Simulation summary

Ag2Mg2F7 (space group Fd-3m) by r²SCAN -> magnetic moment per formula unit 1.00 μB
PtHg (space group P4/mmm) by r²SCAN -> magnetic moment per formula unit 0.00 μB
VY3O6 (space group #146) by r2SCAN+D3(BJ)-ATM (remark: another spin order may be lower) -> magnetic moment per formula unit 2.0 μB
lithium scandium oxide (space group #141) by r²SCAN -> magnetic moment per formula unit 0.00 μB
In8ZrRuB10O30 (space group #1) by r²SCAN -> magnetic moment per formula unit 0.00 μB
IrMgB (space group #180) by r²SCAN -> magnetic moment per formula unit 0.00 μB
Co3Si (space group Pm-3m) by SCAN -> magnetic moment per formula unit 4.60 μB
Ba3Fe2TeO9 (space group P63mc) by r2SCAN+U -> magnetic moment per formula unit 0.00 μB
Al3RuMn2 (space group #123) by GGA-PBEsol (remark: another spin order may be lower) -> magnetic moment per formula unit 4.18 μB
CoMoSi (space group #216) by GGA-PBE (remark: another spin order may be lower) -> magnetic moment per formula unit 0.76 μB
Bi2ZnYLi (space group #156) by r²SCAN -> magnetic moment per formula unit 0.00 μB
rutile MoO2 (space group P42/mnm) by AM05 -> magnetic moment per formula unit 1.73 μB
Ni5CaGeSi2 (space group #63) by r²SCAN -> magnetic moment per formula unit 0.00 μB
Au3NaO4 (space group #14) by r2SCANh -> magnetic moment per formula unit 0.00 μB
C24H16CuF6O4 (space group #2) by r2SCAN+rVV10 -> magnetic moment per formula unit 1.00 μB
ZrTaV2Se6 (space group P21/m) by r2SCAN+rVV10 (remark: the magnetic order is undecided) -> magnetic moment per formula unit 3.40 μB
Ga2Al2Mn3YO12 (space group #12) by r²SCAN (remark: not the ground state) -> magnetic moment per formula unit 12.0 μB
MgTiB2O6 (space group #148) by r²SCAN -> magnetic moment per formula unit 0.00 μB